With DFT-PBEsol, we obtain for cubic perovskite CsMgCl3 (remark: without LO-TO splitting) a highest phonon wavenumber at q = 0 (without LO–TO splitting) of 246 cm-1.